DFT results

Q: What does GFN1-xTB (tight binding) give for Ge (I4/mmm)?
A: The unit cell volume (8 atoms) is 204.1 Å³.

Task: estimate the PBE+D3(BJ) result for S1 Te1 W1 (P6₃mc).
Answer: unit cell volume 122.5 Å³ and number of formula units Z 2

Q: What does MACE-MPA-0 (machine-learned potential) give for ZnO (F-43m)?
A: The unit cell volume is 99.40 Å³ and the number of atoms in the cell is 8.

Q: What does r²SCAN give for O2 Rb1 Sc1 (P6₃/mmc)?
A: The cell volume is 117.8 Å³, the number of atoms in the cell is 8 and the volume per atom is 14.73 Å³.

Task: estimate the PBEsol result for Au1 C2 Cs1 (C2/m) (remark: doubtful: it relaxed to a cell whose proportions differ from the given one's by over 8%).
Answer: cell volume V 231.7 Å³ and number of formula units Z 2

Q: What does PET-MAD-S 1.6 (machine-learned potential) give for Ca6MgCd3Al2 (I4mm)?
A: The unit cell volume (24 atoms) is 661.0 Å³.

Q: What does HSE06 give for As3 Cd2 K1 Mg2 (R-3m)?
A: The cell volume V (hexagonal axes) is 621.8 Å³ and the number of formula units Z is 3.

Q: What does vdW-DF-cx give for N1 Zr2 (Pnnm)?
A: The unit cell volume is 95.40 Å³ and the number of atoms in the cell is 6.